We ran r2SCAN+SOC on orthorhombic Cu$_{2}$SnTe$_{3}$ (Imm2, #44) and found that its conventional cell volume is 345.0 Å³ and its number of formula units Z is 2.